Computed values

According to r²SCAN, δ′-NbN (P63/mmc) has a unit cell volume (4 atoms) of 42.64 Å³.
According to r²SCAN, MgGaIO6 (P-31c) has a unit cell volume of 196.7 Å³ and a number of formula units Z of 2.
At the r²SCAN level, the scandium indium gallium nitride Sc2InGa2N5 (P-1) shows a unit cell volume of 219.8 Å³ and a number of formula units Z of 2.
At the PET-MAD-S 1.6 (machine-learned potential) level, Ag2InSbSe4 (Cmme) shows a unit cell volume (Z = 4) of 745.3 Å³.
At the r²SCAN level, Mn3FeS4 (I-42m) shows a unit cell volume of 331.2 Å³ and a number of formula units Z of 2.
At the revTPSS level, ZrB12 (Fm-3m) shows a unit cell volume (Z = 4) of 399.9 Å³ and a volume per atom of 7.690 Å³.
According to r²SCAN, Ba3LaTa4Ir4 (I4mm) has a unit cell volume of 631.8 Å³ and a number of formula units Z of 2.
According to vdW-DF2, Cs3Rb3Cl2Br4 (C2) has a unit cell volume (Z = 2) of 1067 Å³ and a volume per atom of 44.46 Å³.
At the GGA-PBEsol level, GaBP2 (P-4m2) shows a unit cell volume of 61.87 Å³, a number of formula units Z of 1 and a volume per atom of 15.47 Å³.
According to AM05, Ag2BiAsO6 (C2) has a unit cell volume of 278.7 Å³, a number of atoms in the cell of 20 and a volume per atom of 13.93 Å³.
According to LDA, the barium tin germanide Ba2SnGe5 (Amm2) has a unit cell volume of 401.8 Å³ and a number of formula units Z of 2.
According to vdW-DF3-opt2, BaMnO3 (barium manganite) (P63mc) has a unit cell volume of 132.8 Å³ and a number of formula units Z of 2.
At the HSE level, WMo3P6Sb2 (Cm) shows a unit cell volume of 385.2 Å³ and a number of formula units Z of 2.
At the r²SCAN level, the lanthanum bismuth iridium oxide LaBiIrO6 (P21) shows a unit cell volume of 263.0 Å³ and a number of formula units Z of 2.
According to GGA-PBEsol, the Zn-Pd-Ag compound Zn3PdAg (C2/c) has a unit cell volume of 288.2 Å³, a number of atoms in the cell of 20 and a volume per atom of 14.41 Å³.
At the optB86b-vdW level, Ba16CuZn3Ga4N16 (Imm2) shows a unit cell volume of 1769 Å³, a number of atoms in the cell of 80 and a volume per atom of 22.11 Å³.
According to LDA, the tantalum iridium tungsten oxide TaIr2WO8 (Cmm2) has a unit cell volume (24 atoms) of 263.9 Å³.
At the GGA-PBEsol level, the Li-Al compound Li3Al (I4/mmm) shows a unit cell volume (Z = 2) of 132.9 Å³.
At the AM05 level, MgAl2Se4 spinel shows a unit cell volume (Z = 8) of 1242 Å³.
According to r²SCAN, the Ru-Rh compound Ru3Rh (P63/mmc) has a unit cell volume (Z = 2) of 108.2 Å³.
At the SevenNet-l3i5 (machine-learned potential) level, CdCu2O3 (P3m1) shows a unit cell volume of 160.4 Å³ and a number of atoms in the cell of 12.
According to SevenNet-0 (machine-learned potential), the hafnium nickel silicide HfNi6Si6 (P6/mmm) has a unit cell volume (Z = 1) of 158.6 Å³.
According to r²SCAN, chalcopyrite CdSnP2 (I-42d) has a unit cell volume (16 atoms) of 408.3 Å³.
According to r²SCAN, the zirconium nickel silicide Zr6Ni16Si7 (Fm-3m) has a unit cell volume of 1478 Å³, a number of formula units Z of 4 and a volume per atom of 12.74 Å³.